Ti4SnN2 (space group Cmcm) was studied in r2SCAN meta-GGA, where its cell volume V (Z = 4) equals 373.4 Å³ and its volume per atom equals 13.34 Å³.
Within HSE06 hybrid DFT, La4Y2Ge3Se3 (space group C2/m) is found to have a cell volume (24 atoms) of 679.7 Å³.
Within r2SCAN+rVV10, AlLuHo$_2$S$_6$ (space group R3, no. 146) is found to have a volume of the conventional unit cell (hexagonal axes) of 669.3 Å³ and a number of formula units Z of 3.
Hf$_2$Ba$_3$O$_7$ (space group I4/mmm, no. 139) was studied in DFT (PBEsol), where its unit-cell volume (24 atoms) equals 370.7 Å³.
Within PET-MAD-S 1.6 (machine-learned potential), Mg$_2$RaTeS$_2$ (space group Immm, no. 71) is found to have a unit cell volume of 329.3 Å³ and a number of atoms in the cell of 12.
Ta4VC5 (space group I4/m) was studied in r2SCAN+rVV10, where its unit cell volume equals 215.2 Å³, its number of atoms in the cell equals 20 and its volume per atom equals 10.76 Å³.
CuKSbBr$_6$ (space group C2, no. 5) was studied in r2SCAN+U+rVV10, where its conventional cell volume equals 588.6 Å³ and its number of atoms in the cell equals 18.
Within r2SCAN meta-GGA, Ti5Ir (space group C2/m) is found to have a unit cell volume (12 atoms) of 194.0 Å³.
Within DFT (PBEsol), GaAgPdPt (space group P4mm, no. 99) is found to have a conventional cell volume of 59.84 Å³ and a number of formula units Z of 1.
Rb$_2$SbF$_5$ (space group Cmcm, no. 63) was studied in r2SCAN meta-GGA, where its unit cell volume (Z = 4) equals 596.5 Å³.
Within r2SCAN meta-GGA, PbK$_2$GeBr$_6$ (space group R3, no. 146) is found to have a cell volume (hexagonal axes, Z = 3) of 1088 Å³.
Within MACE-MPA-0 (machine-learned potential), BiScO3 (space group P3m1) is found to have a unit cell volume of 68.37 Å³, a number of formula units Z of 1 and a volume per atom of 13.67 Å³.
Within HSE06 hybrid DFT, AlKS$_2$ (space group C2, no. 5) is found to have a conventional cell volume of 494.0 Å³ and a number of formula units Z of 4.
Rh2Ni3 (space group Immm) was studied in PET-OMat-S (machine-learned potential), where its cell volume V (Z = 2) equals 122.2 Å³.
Pd$_6$SbTe$_2$ (space group I4mm, no. 107) was studied in HSE06 hybrid DFT, where its unit cell volume (Z = 2) equals 342.7 Å³.
Within r2SCAN-L, Hg$_2$PbZnSeTe$_3$ (space group Pmm2, no. 25) (remark: doubtful: it relaxed to a cell whose proportions differ from the given one's by over 8%) is found to have a volume of the unit cell (8 atoms) of 275.1 Å³.
Within DFT (PBE), simple cubic Ge (space group Pm-3m) is found to have a unit-cell volume of 19.90 Å³ and a number of atoms in the cell of 1.
Within PET-OMat-S (machine-learned potential), SnCdPb$_3$S$_5$ (space group R3m, no. 160) is found to have a unit cell volume (hexagonal axes) of 759.5 Å³ and a number of atoms in the cell of 30.
Within r2SCAN+rVV10, vacancy-ordered double perovskite SnRb$_2$Br$_6$ (space group Fm-3m, no. 225) is found to have a cell volume of 1187 Å³ and a number of formula units Z of 4.
RhRuCaP$_2$ (space group I-4m2, no. 119) was studied in r2SCAN-L, where its unit cell volume (10 atoms) equals 160.1 Å³.
Within r2SCAN+rVV10+SOC, Hf$_4$CN$_3$ (space group I4/mmm, no. 139) is found to have a unit cell volume of 187.5 Å³ and a number of atoms in the cell of 16.
rutile SnO2 (space group P42/mnm) was studied in DFT (PBEsol), where its conventional cell volume equals 73.29 Å³ and its number of atoms in the cell equals 6.
Within r2SCAN meta-GGA, B$_2$Ga$_4$As$_3$Sb$_3$ (space group P3m1, no. 156) is found to have a cell volume (12 atoms) of 272.2 Å³.
ZnRh$_3$Ca$_2$ (space group R-3m, no. 166) was studied in PET-MAD-S 1.6 (machine-learned potential), where its conventional cell volume (hexagonal axes) equals 317.5 Å³ and its number of atoms in the cell equals 18.
V$_6$O$_{13}$ (space group C2/m, no. 12) was studied in r2SCAN+U, where its unit-cell volume equals 434.7 Å³ and its number of atoms in the cell equals 38.
Within DFT (PBEsol), NiCo$_3$Fe$_4$ (space group I4/mmm, no. 139) is found to have a unit cell volume of 175.5 Å³ and a number of atoms in the cell of 16.
Within r2SCAN meta-GGA, Os$_3$Mo (space group Pmm2, no. 25) is found to have a unit cell volume (4 atoms) of 57.48 Å³.
Within optB88-vdW, Al$_3$Rh$_2$Ti (space group P4/mmm, no. 123) is found to have a volume of the conventional unit cell of 86.60 Å³ and a number of formula units Z of 1.
Within DFT (PBE), AlCu$_2$Co (space group R-3m, no. 166) is found to have a cell volume V (hexagonal axes) of 150.2 Å³, a number of formula units Z of 3 and a volume per atom of 12.51 Å³.
Sn$_3$InPt$_4$La$_2$ (space group P-4m2, no. 115) was studied in MS2, where its volume of the unit cell equals 222.0 Å³, its number of formula units Z equals 1 and its volume per atom equals 22.20 Å³.
Within DFT (PBEsol), NbNi2Cu3Al2 (space group P3m1) is found to have a cell volume V of 105.0 Å³ and a number of atoms in the cell of 8.
Within r2SCAN meta-GGA, VCu$_2$RbS$_4$ (space group Ama2, no. 40) is found to have a volume of the conventional unit cell (Z = 4) of 734.1 Å³.